{"compound": "orthorhombic barium calcium magnesium arsenide (BaCaMgAs2)", "space_group": "Cmc21, no. 36", "system": "n-type conduction", "method": "r²SCAN + spin-orbit coupling", "remark": "The undoped crystal's own electrons and holes change the coefficient by 10 μV/K or more up to 10¹⁸ per cm³ at 900 K, and the second set's often at heavier doping and lower temperature too. Those values hang on the gap, and on giving electrons and holes the same relaxation time. r2SCAN usually makes a gap too narrow. HSE06 gives these bands a gap of 1.19 eV", "thermopower at 900 K for a doping level of 1e+18 cm⁻³ [μV/K]": -545, "thermopower at 900 K for a doping level of 1e+19 cm⁻³ [μV/K]": -365, "thermopower at 900 K for a doping level of 1e+20 cm⁻³ [μV/K]": -189, "thermopower at 900 K for a doping level of 1e+21 cm⁻³ [μV/K]": -89}
{"compound": "monoclinic Cu2ZnSiSeS3", "space_group": "Cm, no. 8", "system": "positive charge carriers (holes)", "method": "HSE06 + spin-orbit coupling", "thermopower at 900 K for a doping level of 1e+18 cm⁻³ [μV/K]": 757, "thermopower at 900 K for a doping level of 1e+19 cm⁻³ [μV/K]": 559, "thermopower at 900 K for a doping level of 1e+20 cm⁻³ [μV/K]": 365, "thermopower at 900 K for a doping level of 1e+21 cm⁻³ [μV/K]": 189}
{"compound": "monoclinic copper aluminum telluride (CuAlTe2)", "space_group": "Pm, no. 6", "system": "positive charge carriers (holes)", "method": "HSE06 + spin-orbit coupling", "thermopower at 900 K for a doping level of 1e+18 cm⁻³ [μV/K]": 608, "thermopower at 900 K for a doping level of 1e+19 cm⁻³ [μV/K]": 413, "thermopower at 900 K for a doping level of 1e+20 cm⁻³ [μV/K]": 238, "thermopower at 900 K for a doping level of 1e+21 cm⁻³ [μV/K]": 116}
{"compound": "monoclinic strontium bismuth gallium oxide (SrBiGaO5)", "space_group": "C2/c, no. 15", "system": "positive charge carriers (holes)", "method": "r²SCAN + spin-orbit coupling", "thermopower at 900 K for a doping level of 1e+18 cm⁻³ [μV/K]": 814, "thermopower at 900 K for a doping level of 1e+19 cm⁻³ [μV/K]": 618, "thermopower at 900 K for a doping level of 1e+20 cm⁻³ [μV/K]": 419, "thermopower at 900 K for a doping level of 1e+21 cm⁻³ [μV/K]": 221}
{"compound": "rhombohedral Sb2S3", "space_group": "R-3m, no. 166", "system": "positive charge carriers (holes)", "method": "r²SCAN + spin-orbit coupling", "remark": "The undoped crystal's own electrons and holes change the coefficient by 10 μV/K or more up to 10¹⁸ per cm³ at 600 K and up to 10¹⁹ at 900 K, and the second set's often at heavier doping and lower temperature too. Those values hang on the gap, and on giving electrons and holes the same relaxation time. r2SCAN usually makes a gap too narrow. HSE06 gives these bands a gap of 0.70 eV", "thermopower at 900 K for a doping level of 1e+18 cm⁻³ [μV/K]": 9, "thermopower at 900 K for a doping level of 1e+19 cm⁻³ [μV/K]": 322, "thermopower at 900 K for a doping level of 1e+20 cm⁻³ [μV/K]": 338, "thermopower at 900 K for a doping level of 1e+21 cm⁻³ [μV/K]": 161}
{"compound": "monoclinic Lu(OH)2Cl", "space_group": "P21/m, no. 11", "system": "positive charge carriers (holes)", "method": "HSE06 + spin-orbit coupling", "thermopower at 900 K for a doping level of 1e+18 cm⁻³ [μV/K]": 768, "thermopower at 900 K for a doping level of 1e+19 cm⁻³ [μV/K]": 570, "thermopower at 900 K for a doping level of 1e+20 cm⁻³ [μV/K]": 374, "thermopower at 900 K for a doping level of 1e+21 cm⁻³ [μV/K]": 194}
{"compound": "trigonal La2TeS2", "space_group": "P-3m1, no. 164", "system": "n-type conduction", "method": "r²SCAN + spin-orbit coupling", "thermopower at 900 K for a doping level of 1e+18 cm⁻³ [μV/K]": -664, "thermopower at 900 K for a doping level of 1e+19 cm⁻³ [μV/K]": -466, "thermopower at 900 K for a doping level of 1e+20 cm⁻³ [μV/K]": -273, "thermopower at 900 K for a doping level of 1e+21 cm⁻³ [μV/K]": -115}
{"compound": "tetragonal AgGeBO4", "space_group": "I-4, no. 82", "system": "n-type conduction", "method": "r²SCAN + spin-orbit coupling", "thermopower at 900 K for a doping level of 1e+18 cm⁻³ [μV/K]": -522, "thermopower at 900 K for a doping level of 1e+19 cm⁻³ [μV/K]": -326, "thermopower at 900 K for a doping level of 1e+20 cm⁻³ [μV/K]": -147}